First-principles data

double perovskite MnNiDy2O6; derived from the RPA on the spins' coupling (on r²SCAN+U's orbitals); lead of the best antiparallel order over parallel spins by the RPA -6 meV per magnetic atom
pseudobrookite-type Ti2CoO5; derived from the RPA on the spins' coupling (on r²SCAN+U's orbitals); lead of the best antiparallel order over parallel spins by the RPA 12 meV per magnetic atom